Computed values

[PBEsol] LaLu2Y3Bi6 [C2/m, No. 12]: volume of the unit cell (24 atoms) = 736.1 Å³
[LDA] Ga2Al4P3As3 [P-4m2, No. 115]: conventional cell volume = 252.7 Å³, number of formula units Z = 1
[r2SCAN] Cs2Au4AsP [Amm2, No. 38]: unit cell volume = 520.8 Å³, number of formula units Z = 2
[r²SCAN+rVV10] Rb2RhCl6 [Fm-3m]: cell volume (36 atoms) = 925.6 Å³
[SevenNet-l3i5+D3(BJ) (machine-learned potential)] Mg2Zn6S6SeTe [Cm, No. 8]: cell volume = 692.5 Å³, number of atoms in the cell = 32
[PBE] Ti4ZnGeC2 [P-6m2, No. 187]: volume of the conventional unit cell (Z = 1) = 109.3 Å³
[r2SCAN] Co16Ru47Cu [Cm, No. 8]: unit cell volume = 1632 Å³, number of atoms in the cell = 128
[PBEsol] YSc2Ga3N6 [C2, No. 5]: unit cell volume (24 atoms) = 262.5 Å³, volume per atom = 10.94 Å³
[r²SCAN+rVV10] Ta3Se2S4 [C2/m, No. 12]: volume of the conventional unit cell (18 atoms) = 368.6 Å³
[MACE-MPA-0 (machine-learned potential)] PbSn3Te2Se2 [Cmmm]: cell volume (16 atoms) = 496.9 Å³, volume per atom = 31.06 Å³
[HSE06] LuMoO4 [C2/c, No. 15]: cell volume V = 281.8 Å³, number of atoms in the cell = 24
[BEEF-vdW] Cu3Au-type Ni3In: unit cell volume = 53.37 Å³, number of formula units Z = 1
[r²SCAN+rVV10] Li2RuH8 [I-42m, No. 121]: unit cell volume = 174.2 Å³, number of atoms in the cell = 22, volume per atom = 7.920 Å³
[PBEsol] Cs4Sr4P2BiAs [I4mm, No. 107]: volume of the unit cell (24 atoms) = 977.1 Å³
[vdW-DF2] FeOCl-type zirconium nitride iodide: unit cell volume = 158.1 Å³, number of formula units Z = 2, volume per atom = 26.35 Å³
[r2SCAN] Rb2Mn2Co2H13 [Cm, No. 8]: volume of the unit cell = 362.1 Å³, number of atoms in the cell = 38